r2SCAN+rVV10 gives ZnSeF6 (P-1, #2) a formation energy of -2.10 eV/atom.

r2SCAN predicts that Y6Pt5Ag (Immm) has a minimum Y–Pt interatomic distance of 2.97 Å and a minimum Y–Ag interatomic distance of 3.06 Å.

HSE06 gives Li2Ga2STe3 (C2, #5) (remark: doubtful: it includes the strain energy of another functional's geometry) a formation energy of -0.83 eV/atom.

PBEsol predicts that the (20-3) facet of WNi2B2 (C2/m, #12) (spin-paired calculation) has a work function Φ of 5.15 eV.

r2SCAN gives Zr2Ru3PtSi3 (Amm2, #38) an atomic volume of 15.1 Å3/atom.

r2SCAN+rVV10 gives AgGaSnS4 (I-4, #82) a V_zz(Ag) of 3.34 ×10²¹ V/m², an EFG asymmetry (Ag) of 0.00, a V_zz(Ga) of 2.29 ×10²¹ V/m², an EFG asymmetry (Ga) of 0.00, a Ga quadrupolar coupling magnitude of 9.47 MHz and a highest pure quadrupole resonance frequency of gallium of 4.73 MHz.

r2SCAN+rVV10 gives LiRaAs (P6_3/mmc, #194) a single-crystal elastic constant C11 of 73.6 GPa, a single-crystal elastic constant C12 of 16.0 GPa, a single-crystal elastic constant C13 of 22.5 GPa, a single-crystal elastic constant C33 of 63.7 GPa and a single-crystal elastic constant C44 of 29.5 GPa.

vdW-DF-cx predicts that silicon ditelluride (Ibam, #72) (remark: without LO-TO splitting) has a highest Γ-point phonon frequency of 393 1/cm.

a photodiode's simulation (drift-diffusion, with HSE06's gap and carriers and r2SCAN+rVV10's spectrum) predicts that HgAsP (R3m, #160) has a product of 3 dB bandwidth and QE of 0.00 GHz.

r2SCAN+rVV10 predicts that Cu3Sn2Si3P6 (I-43m, #217) has a net spin moment of 0.00 μB/atom.

r2SCAN gives Hf2Fe3Si (P63/mmc) a theoretical band gap of 0.00 eV.

r2SCAN+U gives a substitutionally disordered alloy of Ni0.875Cu0.125WO4 (P2/c, #13) a formation energy of -1.91 eV/atom.

r2SCAN with spin–orbit coupling predicts that GaAl2Sb3 (Cc, #9) has a band gap E_g including spin-orbit coupling (r2SCAN) of 1.08 eV.

HSE06 gives the (10-12) facet of silver indium molybdate (P-3m1, #164) (terminated by O (out of MoO4), with MoO3 (out of MoO4) and AgIn beneath, from the bulk band edges) a surface ionization potential (IP) of 8.40 eV.

PBEsol predicts that HfSiO4 (Cmmm) has a crystallographic density D_x of 7.414 g/cm^3, an average nearest-neighbor distance ⟨d_NN⟩ of 1.848 Å, a unit-cell edge length a of 6.329 Å, a b-axis lattice constant of 6.501 Å, a unit-cell edge length c of 2.945 Å and a mean bond length between the Hf site and its 6 nearest neighbours of 2.049 Å. In the lab, HfSiO4 (hafnon, I41/amd) shows a density of 6.976 g/cm³ (X-ray).

r2SCAN predicts that Fe2Ru2Ir5 (C2/m, #12) has a density of states at the Fermi level with spin-orbit coupling of 0.77 per eV per atom and an E_coh (SOC) of 5.96 eV/atom.

r2SCAN with HSE06's shift gives amorphous B56N44 (2.359 g/cc) (remark: a learned potential made the glass; this method failed a lab check: refractive index) a refractive index at a wavelength of 633 nm of 2.347.

MACE-MPA-0 (machine-learned potential) gives Ni3In (Pm-3m) (remark: without LO-TO splitting) a highest Γ-point phonon frequency of 231 1/cm.

r2SCAN gives Nb3Fe8Ni (R3m, #160) an occupation n_4d per Nb atom of 4.3, a barycentre of the filled part of the Nb 4d band referenced to the Fermi energy of -2.60 eV, an occupation n_3d per Fe atom of 6.8, a barycentre of the filled part of the Fe 3d band referenced to the Fermi energy of -2.61 eV, an occupation n_3d per Ni atom of 8.8 and a barycentre of the filled part of the Ni 3d band referenced to the Fermi energy of -1.91 eV.

PBEsol gives CoPtF6 (P-31c, #163) a largest single-site spin moment (m_max) of 2.547 Bohr magnetons.

r2SCAN gives Sr3Ga3Ge2 (Cmcm, #63) an occupation n_4s per Ga atom of 1.3, a barycentre of the filled part of the Ga 4s band referenced to the Fermi energy of -6.72 eV, an occupation n_4p per Ga atom of 2.6, a barycentre of the filled part of the Ga 4p band referenced to the Fermi energy of -2.69 eV, an occupation n_4s per Ge atom of 1.4 and a barycentre of the filled part of the Ge 4s band referenced to the Fermi energy of -8.93 eV.

r2SCAN gives Y2CoIrB2N2 (P-4m2, #115) a ρλ along the worst axis of 37.9 ×10⁻¹⁶ Ω m² and a degree of transport spin polarisation of -1 %.

r2SCAN gives AgPu4O12 (C2/m, #12) a total spin magnetization with SOC of 6.60 μB per formula unit.

PBEsol gives Na2TlPSe4 (I-42m, #121) an atomic volume of 27.3 Å3/atom.